First-principles data

According to r²SCAN+rVV10, Li₄Zn₂GaSbS₈ in C2, #5 has a volume of the conventional unit cell (Z = 2) of 654.7 Å³ and a volume per atom of 20.46 Å³.

According to SevenNet-0 (machine-learned potential), the barium manganese rhenium antimonide Ba₂MnReSb₄ in I4̄m2, #119 has a conventional cell volume (Z = 2) of 480.7 Å³.

At the HSE level, the zirconium titanium boride ZrTi₂B₆ in R3̄m, #166 shows a unit cell volume (hexagonal axes, Z = 3) of 244.0 Å³.

According to rev-vdW-DF2, ThNBr in P4/nmm, #129 has a volume of the unit cell of 126.6 Å³, a number of formula units Z of 2 and a volume per atom of 21.10 Å³.